- AlGe (space group Cmc21): r²SCAN bulk modulus 67 GPa
- Sb2Te3 (space group P-3m1): r²SCAN+rVV10 states at Fermi level with spin-orbit coupling 0.001 per eV per atom
- Zn₄CdSe₅ (space group #119), Vac_Cd, growth conditions giving the lowest defect formation energy: r²SCAN with HSE06 band edges formation energy with Fermi level in mid gap 1.05 eV
- zinc-blende ZnS (space group F-43m): DD-r²SCANH with spin-orbit coupling calculated band gap 4.00 eV; vs observed: band gap = 3.8 eV (sphalerite, p-type)
- Mn₆O₅F₇ (space group #1): HSE06 calculated band gap 1.79 eV
- Os₇U₄B₆ (space group #229): r²SCAN volume 13.8 Å³/atom
- hexagonal europium trichloride: HSE06 (remark: doubtful) calculated band gap 1.14 eV
- Ag₂RbCs₃As₂ (space group #6): r²SCAN+rVV10 shifted to the HSE06 gap calculated onset above band gap 0.26 eV, onset of direct absorption at 10 per μm 2.33 eV, direct absorption at 589 nm 1.8 per μm, efficiency of an ideal solar cell 0.5 μm thick by direct absorption 22.7 %
- Bi₂CdK₂Rb₂ (space group #166), biaxial ε_∥ = +1%, (10-10) plane: PBEsol (remark: doubtful) hole mass (harmonic mean over directions) 1.194 m_e
- CuNi4InSe8 (space group F-43m): r²SCAN field gradient Vzz (Cu) 0.00 ×10²¹ V/m², field gradient Vzz (Ni) -1.22 ×10²¹ V/m², field gradient's asymmetry (Ni) 0.00, quadrupole coupling size (Ni) 4.77 MHz, highest NQR line (Ni) 2.38 MHz, field gradient Vzz (In) 0.00 ×10²¹ V/m²
- Hf₅YN₆ (131) (space group #12): r²SCAN surface energy 1.57 J/m2
- Ag2ZnSnS4 (space group Pc): HSE06 calculated band gap 1.82 eV
- C₄H₁₄Br₄N₂Sn (space group #14): HSE06 calculated band gap 3.76 eV
- Ga₄As₃Sb (space group #121), Pb_Ga, 1/20 substitution: r²SCAN lattice constant a 5.832 Å, lattice constant c 11.64 Å, mean distance from the doped site to its 4 nearest neighbours 2.785 Å, change in volume per atom 2.357 %
- Ru₃CoHf₄ (space group #47): r²SCAN calculated band gap 0.00 eV
- HgMgS₂ (space group #115), evaluated at temperature T = 300 K: r²SCAN median free path (heat carriers) 9.5 nm, median speed (heat carriers) 2.4 km/s, median lifetime (heat carriers) 3.3 ps
- amorphous O-La (40 at.% La, balance O), Ir_La, arithmetic mean over sites: HSE06 (remark: this method failed its lab check; a learned potential made the glass) transition level above valence band (+2/+1) 1.91 eV, transition level below conduction band (+2/+1) 2.90 eV, transition level above valence band (+1/0) 2.01 eV, transition level below conduction band (+1/0) 2.81 eV, transition level above valence band (0/-1) 2.55 eV, transition level below conduction band (0/-1) 2.26 eV
- AgCu₆ (space group #139): r²SCAN plasma frequency 8.47 eV, rms Fermi velocity 11.0 ×10⁵ m/s, resistivity times mean free path 7.75 ×10⁻¹⁶ Ω m², lowest plasma frequency 8.22 eV, highest plasma frequency 8.95 eV, resistivity times mean free path along best axis 7.55 ×10⁻¹⁶ Ω m²
- SeS (space group Fddd): r²SCAN+rVV10 electron density of states mass 1.4 m_e, effective density of conduction states at 300 K 4.3e+19 per cm³, distance to the next conduction band 0.22 eV, hole mass 1.1 m_e, hole density of states mass 1.0 m_e, effective density of valence states at 300 K 2.6e+19 per cm³
- AcCsSeTe (space group #160): optB88-vdW volume 41.9 Å³/atom
- NiPt₃Mo₂ (space group #187): r²SCAN shear modulus (Hill average) 66.82 GPa, Young's modulus (Hill average) 184.9 GPa, elastic constant C11 338.4 GPa, elastic constant C12 268.7 GPa, elastic constant C13 177.8 GPa, elastic constant C33 457.2 GPa
- RhK₂CsCl₆ (space group #148), under 6 GPa pressure: HSE06+BSE energy of the lowest bright exciton 2.995 eV
- Y₆Si₂C (space group #14): r²SCAN mean Bader charge (Y) 1.26 e, mean Bader charge (Si) -2.56 e, mean Bader charge (C) -2.41 e
- C2/m Ga2O3(100) on P42/mnm GeO2(100), fit 2: r²SCAN+rVV10 with HSE06 band edges valence offset (film less substrate) 1.26 eV, conduction offset (film less substrate) 1.68 eV